First-principles data

Calculations on Ca2Ni2Ag (Immm) with r²SCAN yield an elastic modulus c11 of 120 GPa, an elastic modulus c12 of 75.6 GPa, an elastic modulus c13 of 35.8 GPa, an elastic modulus c22 of 92.9 GPa, an elastic modulus c23 of 44.1 GPa and an elastic modulus c33 of 94.9 GPa.